Calculated properties

Q: What does r2SCAN meta-GGA give for In6WO12 (space group R-3)?
A: The lattice constant a is 9.536 Å, the lattice constant c is 8.972 Å, the density is 7.506 g/cm³, the mean distance to the nearest neighbour is 2.024 Å, the shortest distance from In to its first shell of neighbours is 2.077 Å and the longest distance from In to its first shell of neighbours is 2.296 Å.
Measurements on In6WO12 (R-3) find a = 9.494, c = 8.952 Å.

Q: What does DFT-LDA give for CdZn3Te2S2 (space group Amm2, No. 38)?
A: The hole mass (harmonic mean over directions) is 0.199 m_e.

Task: estimate the r2SCAN meta-GGA result for Ac2TiP2N6 (space group R-3m, No. 166).
Answer: nearest neighbours (P–N) 1.62 Å, nearest neighbours (Ti–N) 2.06 Å and nearest neighbours (Ac–N) 2.82 Å

Q: What does r2SCAN meta-GGA give for Ba3Au4Zn7 (space group C2/m)?
A: The interband ε2 (3 eV) is 9.2 and the interband ε2 (5 eV) is 4.6.

Task: estimate the r²SCAN+U result for Tl3MoF6 (space group R-3m).
Answer: magnetisation 0.19 T

Task: estimate the r2SCAN meta-GGA result for NbCo4In (space group F-43m, No. 216).
Answer: mean Bader charge (Nb) 1.07 e, mean Bader charge (Co) -0.32 e and mean Bader charge (In) 0.22 e

Task: estimate the HSE06 hybrid DFT result for a Cu_{i} (q = 0) center in NaMgCuF6 (space group P312, No. 149) (vs. pure elements, 27 atoms/cell) (remark: doubtful: it includes the strain energy of another functional's geometry).
Answer: formation energy -3.07 eV

Q: What does r2SCAN meta-GGA give for Lu2ZnO4 (space group C2/m)?
A: The highest polar longitudinal frequency is 753 cm-1.